{"formula": "CuIn2PSe2", "sg": "I-4m2", "case": "at 600 K", "xc": "r2SCAN+rVV10", "upper cut-off frequency enclosing 50% of the integrated spectral thermal conductivity κ(ω) [1/cm]": 28, "upper cut-off frequency enclosing 90% of the integrated spectral thermal conductivity κ(ω) [1/cm]": 75}
{"formula": "melt-quenched amorphous Si–Sb–Te (9 at.% Si, 10 at.% Sb and 81 at.% Te)", "xc": "a learned potential", "mass density (ρ) [g/cm^3]": 5.504, "number density [atoms/nm³]": 28.076, "average coordination": 2.682}
{"formula": "(NH4)2Cu3(PO3F)4", "sg": "P21/c", "xc": "r2SCAN+rVV10", "calculated direct band gap [eV]": 1.58}
{"formula": "HfZr3C2S2", "sg": "P3m1", "xc": "r2SCAN meta-GGA", "interband imaginary permittivity ε″ at 0.5 eV": 45, "interband imaginary permittivity ε″ at 0.75 eV": 41, "interband imaginary permittivity ε″ at 1 eV": 36, "interband imaginary permittivity ε″ at 1.25 eV": 30, "interband imaginary permittivity ε″ at 1.5 eV": 22, "interband imaginary permittivity ε″ at 2 eV": 10}
{"formula": "Sn5TeS4", "sg": "C2/m", "case": "electron transport", "xc": "HSE06 + spin-orbit coupling", "300 K Seebeck coefficient when doped to 1e+18 carriers per cubic centimeter [uV/K]": -47, "300 K Seebeck coefficient when doped to 1e+20 carriers per cubic centimeter [uV/K]": -68}
{"formula": "In0.9375Ga0.0625As0.25P0.75/InP heterostructure, (001) orientation, at the in-plane lattice constant of InP", "xc": "HSE06 + spin-orbit coupling", "ΔEc (InP relative to In0.9375Ga0.0625As0.25P0.75) [eV]": 0.115, "ΔEv (In0.9375Ga0.0625As0.25P0.75 relative to InP) [eV]": 0.157, "calculated band gap Eg of In0.9375Ga0.0625As0.25P0.75 [eV]": 1.113, "calculated band gap Eg of InP [eV]": 1.384}
{"formula": "CdZn5STe2Se3", "sg": "Cm", "xc": "HSE06 hybrid DFT", "max. Γ phonon freq. (computed cell) [1/cm]": 294.8, "enthalpy of mixing ΔH_mix from the Cm end members CdZn5SSe5 and CdZn5STe5 [meV/atom]": 12.05}
{"formula": "V2RuRh9", "sg": "P4/mmm", "case": "99Ru Mössbauer spectrum", "xc": "r2SCAN meta-GGA", "Ru IS vs. Ru metal [mm/s]": -0.10, "Ru quadrupole coupling constant [mm/s]": -0.08, "Ru-site Vzz [×10²¹ V/m²]": -0.98, "ηQ(Ru)": 0.00}
{"formula": "Sn2PoS6", "sg": "P-31m", "xc": "r2SCAN shifted to the HSE06 gap + spin-orbit coupling", "n(E ⊥ c) at 589 nm": 4.35, "refractive index for 589 nm light polarised parallel to the c-axis": 3.65}
{"formula": "SmAuPb", "sg": "P63/mmc", "xc": "r2SCAN meta-GGA", "calculated density [g/cm^3]": 12}
{"formula": "La3ZnSn2", "sg": "Pnma", "xc": "r2SCAN meta-GGA", "electronic DOS at the Fermi energy [per eV per atom]": 0.38}
{"formula": "TiSi/c-BN (110)", "xc": "r2SCAN meta-GGA", "interfacial energy γ [J/m²]": 2.90}